First-principles data

amorphous TiO2, C on Ti's site
functional: DFT-HSE06
remark: this method missed its lab check; a learned potential made the glass; only 2 of 6 sites gave a value
σ[ε_vert(+1→0) − E_VBM] over sites: 0.14 eV